Simulation summary

Within r2SCAN+rVV10, amorphous Hf-Al-Zr-Ba-O (cation ratio Hf:Al:Zr:Ba = 60:16:16:8) (remark: a learned potential made the glass) is found to have a harmonic heat capacity (100 K) of 0.132 J/(g K), a harmonic heat capacity (150 K) of 0.198 J/(g K), a harmonic heat capacity (200 K) of 0.251 J/(g K), a harmonic heat capacity (250 K) of 0.290 J/(g K), a harmonic heat capacity (300 K) of 0.319 J/(g K) and a harmonic heat capacity (400 K) of 0.357 J/(g K). Within r2SCAN+rVV10, amorphous Si23.1Y14.8O49.7N12.4 (remark: a learned potential made the glass) is found to have a harmonic heat capacity (500 K) of 0.703 J/(g K) and a harmonic heat capacity (600 K) of 0.740 J/(g K). Within r2SCAN, amorphous zirconium-copper-aluminum (67 at.% Zr, 28 at.% Cu and 5 at.% Al) (remark: a learned potential made the glass) is found to have a harmonic heat capacity (100 K) of 0.219 J/(g K), a harmonic heat capacity (150 K) of 0.262 J/(g K), a harmonic heat capacity (200 K) of 0.281 J/(g K), a harmonic heat capacity (250 K) of 0.291 J/(g K), a harmonic heat capacity (300 K) of 0.297 J/(g K) and a harmonic heat capacity (400 K) of 0.303 J/(g K). amorphous Ca-doped SiO2 (8 cation % Ca) was studied in r2SCAN+rVV10 (remark: a learned potential made the glass), where its harmonic heat capacity (100 K) equals 0.266 J/(g K), its harmonic heat capacity (150 K) equals 0.415 J/(g K), its harmonic heat capacity (200 K) equals 0.541 J/(g K), its harmonic heat capacity (250 K) equals 0.645 J/(g K), its harmonic heat capacity (300 K) equals 0.733 J/(g K) and its harmonic heat capacity (400 K) equals 0.867 J/(g K). Within r2SCAN+rVV10, amorphous Si33.3B6.3O29N31.4 (remark: a learned potential made the glass) is found to have a harmonic heat capacity (500 K) of 0.996 J/(g K) and a harmonic heat capacity (600 K) of 1.07 J/(g K). amorphous iron-boron (88 at.% Fe and 12 at.% B) was studied in r2SCAN (remark: a learned potential made the glass), where its harmonic heat capacity (500 K) equals 0.472 J/(g K) and its harmonic heat capacity (600 K) equals 0.479 J/(g K). Within r2SCAN+rVV10, amorphous Zn-Ge-O (cation ratio Zn:Ge = 72:28) (remark: a learned potential made the glass) is found to have a harmonic heat capacity (100 K) of 0.236 J/(g K), a harmonic heat capacity (150 K) of 0.332 J/(g K), a harmonic heat capacity (200 K) of 0.404 J/(g K), a harmonic heat capacity (250 K) of 0.458 J/(g K), a harmonic heat capacity (300 K) of 0.498 J/(g K) and a harmonic heat capacity (400 K) of 0.550 J/(g K). amorphous iron-boron (83 at.% Fe and 17 at.% B) was studied in r2SCAN (remark: a learned potential made the glass), where its harmonic heat capacity (100 K) equals 0.232 J/(g K), its harmonic heat capacity (150 K) equals 0.331 J/(g K), its harmonic heat capacity (200 K) equals 0.390 J/(g K), its harmonic heat capacity (250 K) equals 0.426 J/(g K), its harmonic heat capacity (300 K) equals 0.449 J/(g K) and its harmonic heat capacity (400 K) equals 0.476 J/(g K). Within r2SCAN, amorphous tantalum-zirconium (63 at.% Ta and 37 at.% Zr) (remark: a learned potential made the glass; some cells are partly ordered) is found to have a harmonic heat capacity (100 K) of 0.129 J/(g K), a harmonic heat capacity (150 K) of 0.149 J/(g K), a harmonic heat capacity (200 K) of 0.157 J/(g K), a harmonic heat capacity (250 K) of 0.161 J/(g K), a harmonic heat capacity (300 K) of 0.163 J/(g K) and a harmonic heat capacity (400 K) of 0.166 J/(g K). amorphous arsenic-selenium-sulfur (26 at.% As, 43 at.% Se and 31 at.% S) was studied in r2SCAN+rVV10 (remark: a learned potential made the glass), where its harmonic heat capacity (500 K) equals 0.383 J/(g K) and its harmonic heat capacity (600 K) equals 0.386 J/(g K). Within r2SCAN+rVV10, amorphous Sn-Zn-W-O (cation ratio Sn:Zn:W = 45:40:15) (remark: a learned potential made the glass) is found to have a harmonic heat capacity (500 K) of 0.453 J/(g K) and a harmonic heat capacity (600 K) of 0.468 J/(g K). amorphous Ca-doped SiO2 (13 cation % Ca) was studied in r2SCAN+rVV10 (remark: a learned potential made the glass), where its harmonic heat capacity (500 K) equals 0.952 J/(g K) and its harmonic heat capacity (600 K) equals 1.01 J/(g K). Within r2SCAN+rVV10, amorphous Hf-doped Al2O3 (15 cation % Hf) (remark: a learned potential made the glass) is found to have a harmonic heat capacity (100 K) of 0.172 J/(g K), a harmonic heat capacity (150 K) of 0.297 J/(g K), a harmonic heat capacity (200 K) of 0.406 J/(g K), a harmonic heat capacity (250 K) of 0.496 J/(g K), a harmonic heat capacity (300 K) of 0.567 J/(g K) and a harmonic heat capacity (400 K) of 0.663 J/(g K). Within r2SCAN+rVV10, amorphous Ge13Te55Se32 (remark: a learned potential made the glass) is found to have a harmonic heat capacity (100 K) of 0.185 J/(g K), a harmonic heat capacity (150 K) of 0.209 J/(g K), a harmonic heat capacity (200 K) of 0.220 J/(g K), a harmonic heat capacity (250 K) of 0.226 J/(g K), a harmonic heat capacity (300 K) of 0.229 J/(g K) and a harmonic heat capacity (400 K) of 0.233 J/(g K). Within r2SCAN+rVV10, amorphous germanium-arsenic-tellurium (30 at.% Ge, 34 at.% As and 36 at.% Te) (remark: a learned potential made the glass) is found to have a harmonic heat capacity (100 K) of 0.195 J/(g K), a harmonic heat capacity (150 K) of 0.228 J/(g K), a harmonic heat capacity (200 K) of 0.244 J/(g K), a harmonic heat capacity (250 K) of 0.252 J/(g K), a harmonic heat capacity (300 K) of 0.256 J/(g K) and a harmonic heat capacity (400 K) of 0.261 J/(g K). amorphous Si-La-B-O (cation ratio Si:La:B = 65:30:5) was studied in r2SCAN+rVV10 (remark: a learned potential made the glass), where its harmonic heat capacity (500 K) equals 0.644 J/(g K) and its harmonic heat capacity (600 K) equals 0.679 J/(g K). amorphous IZO (In:Zn = 77:23) was studied in r2SCAN+rVV10 (remark: a learned potential made the glass), where its harmonic heat capacity (100 K) equals 0.176 J/(g K), its harmonic heat capacity (150 K) equals 0.253 J/(g K), its harmonic heat capacity (200 K) equals 0.310 J/(g K), its harmonic heat capacity (250 K) equals 0.351 J/(g K), its harmonic heat capacity (300 K) equals 0.380 J/(g K) and its harmonic heat capacity (400 K) equals 0.415 J/(g K). amorphous copper-titanium-phosphorus (64 at.% Cu, 13 at.% Ti and 23 at.% P) was studied in r2SCAN (remark: a learned potential made the glass; the alloy has partly unmixed), where its harmonic heat capacity (100 K) equals 0.269 J/(g K), its harmonic heat capacity (150 K) equals 0.348 J/(g K), its harmonic heat capacity (200 K) equals 0.389 J/(g K), its harmonic heat capacity (250 K) equals 0.412 J/(g K), its harmonic heat capacity (300 K) equals 0.426 J/(g K) and its harmonic heat capacity (400 K) equals 0.441 J/(g K). Within r2SCAN+rVV10, amorphous antimony-tellurium-selenium (32 at.% Sb, 50 at.% Te and 18 at.% Se) (remark: a learned potential made the glass) is found to have a harmonic heat capacity (500 K) of 0.211 J/(g K) and a harmonic heat capacity (600 K) of 0.212 J/(g K). Within r2SCAN, amorphous nickel-iron-copper (60 at.% Ni, 34 at.% Fe and 6 at.% Cu) (remark: a learned potential made the glass; some cells are partly ordered) is found to have a harmonic heat capacity (100 K) of 0.240 J/(g K), a harmonic heat capacity (150 K) of 0.321 J/(g K), a harmonic heat capacity (200 K) of 0.362 J/(g K), a harmonic heat capacity (250 K) of 0.384 J/(g K), a harmonic heat capacity (300 K) of 0.397 J/(g K) and a harmonic heat capacity (400 K) of 0.411 J/(g K). Within r2SCAN+rVV10, amorphous Si39Bi33Pb28 oxide (remark: a learned potential made the glass) is found to have a harmonic heat capacity (100 K) of 0.150 J/(g K), a harmonic heat capacity (150 K) of 0.200 J/(g K), a harmonic heat capacity (200 K) of 0.237 J/(g K), a harmonic heat capacity (250 K) of 0.266 J/(g K), a harmonic heat capacity (300 K) of 0.289 J/(g K) and a harmonic heat capacity (400 K) of 0.321 J/(g K). amorphous Al66Mg22Zr12 oxide was studied in r2SCAN+rVV10 (remark: a learned potential made the glass), where its harmonic heat capacity (500 K) equals 0.903 J/(g K) and its harmonic heat capacity (600 K) equals 0.947 J/(g K). amorphous GeSe3 was studied in r2SCAN+rVV10 (remark: a learned potential made the glass), where its harmonic heat capacity (100 K) equals 0.217 J/(g K), its harmonic heat capacity (150 K) equals 0.262 J/(g K), its harmonic heat capacity (200 K) equals 0.284 J/(g K), its harmonic heat capacity (250 K) equals 0.297 J/(g K), its harmonic heat capacity (300 K) equals 0.304 J/(g K) and its harmonic heat capacity (400 K) equals 0.312 J/(g K). amorphous Zn42Ge29W20Ga9 oxide was studied in r2SCAN+rVV10 (remark: a learned potential made the glass), where its harmonic heat capacity (100 K) equals 0.197 J/(g K), its harmonic heat capacity (150 K) equals 0.279 J/(g K), its harmonic heat capacity (200 K) equals 0.341 J/(g K), its harmonic heat capacity (250 K) equals 0.388 J/(g K), its harmonic heat capacity (300 K) equals 0.424 J/(g K) and its harmonic heat capacity (400 K) equals 0.473 J/(g K). amorphous Sn-Zn-Ga-O (cation ratio Sn:Zn:Ga = 65:25:10) was studied in r2SCAN+rVV10 (remark: a learned potential made the glass), where its harmonic heat capacity (100 K) equals 0.171 J/(g K), its harmonic heat capacity (150 K) equals 0.254 J/(g K), its harmonic heat capacity (200 K) equals 0.318 J/(g K), its harmonic heat capacity (250 K) equals 0.366 J/(g K), its harmonic heat capacity (300 K) equals 0.402 J/(g K) and its harmonic heat capacity (400 K) equals 0.447 J/(g K). Within r2SCAN+rVV10, amorphous Si0.744N0.256:H (10 at.% H, ρ = 2.348 g/cm³) (remark: a learned potential made the glass) is found to have a harmonic heat capacity (100 K) of 0.256 J/(g K), a harmonic heat capacity (150 K) of 0.425 J/(g K), a harmonic heat capacity (200 K) of 0.562 J/(g K), a harmonic heat capacity (250 K) of 0.668 J/(g K), a harmonic heat capacity (300 K) of 0.750 J/(g K) and a harmonic heat capacity (400 K) of 0.863 J/(g K). Within r2SCAN+rVV10, amorphous Si0.857C0.143:H (30 at.% H, ρ = 1.992 g/cm³) (remark: a learned potential made the glass; the alloy has partly unmixed) is found to have a harmonic heat capacity (100 K) of 0.349 J/(g K), a harmonic heat capacity (150 K) of 0.533 J/(g K), a harmonic heat capacity (200 K) of 0.673 J/(g K), a harmonic heat capacity (250 K) of 0.777 J/(g K), a harmonic heat capacity (300 K) of 0.854 J/(g K) and a harmonic heat capacity (400 K) of 0.961 J/(g K). amorphous germanium-selenium-sulfur (31 at.% Ge, 57 at.% Se and 12 at.% S) was studied in r2SCAN+rVV10 (remark: a learned potential made the glass), where its harmonic heat capacity (500 K) equals 0.340 J/(g K) and its harmonic heat capacity (600 K) equals 0.343 J/(g K). amorphous indium-germanium-selenium (11 at.% In, 19 at.% Ge and 70 at.% Se) was studied in r2SCAN+rVV10 (remark: a learned potential made the glass), where its harmonic heat capacity (100 K) equals 0.212 J/(g K), its harmonic heat capacity (150 K) equals 0.252 J/(g K), its harmonic heat capacity (200 K) equals 0.272 J/(g K), its harmonic heat capacity (250 K) equals 0.283 J/(g K), its harmonic heat capacity (300 K) equals 0.289 J/(g K) and its harmonic heat capacity (400 K) equals 0.296 J/(g K). Within r2SCAN+rVV10, amorphous Al24.3Zr17.6O30.8N27.3 (remark: a learned potential made the glass) is found to have a harmonic heat capacity (100 K) of 0.179 J/(g K), a harmonic heat capacity (150 K) of 0.300 J/(g K), a harmonic heat capacity (200 K) of 0.403 J/(g K), a harmonic heat capacity (250 K) of 0.485 J/(g K), a harmonic heat capacity (300 K) of 0.548 J/(g K) and a harmonic heat capacity (400 K) of 0.632 J/(g K). amorphous Hf-Sc-O (cation ratio Hf:Sc = 57:43) was studied in r2SCAN+rVV10 (remark: a learned potential made the glass), where its harmonic heat capacity (100 K) equals 0.137 J/(g K), its harmonic heat capacity (150 K) equals 0.214 J/(g K), its harmonic heat capacity (200 K) equals 0.275 J/(g K), its harmonic heat capacity (250 K) equals 0.320 J/(g K), its harmonic heat capacity (300 K) equals 0.353 J/(g K) and its harmonic heat capacity (400 K) equals 0.393 J/(g K). amorphous germanium-tellurium-selenium (5 at.% Ge, 55 at.% Te and 40 at.% Se) was studied in r2SCAN+rVV10 (remark: a learned potential made the glass), where its harmonic heat capacity (100 K) equals 0.189 J/(g K), its harmonic heat capacity (150 K) equals 0.211 J/(g K), its harmonic heat capacity (200 K) equals 0.221 J/(g K), its harmonic heat capacity (250 K) equals 0.227 J/(g K), its harmonic heat capacity (300 K) equals 0.230 J/(g K) and its harmonic heat capacity (400 K) equals 0.233 J/(g K).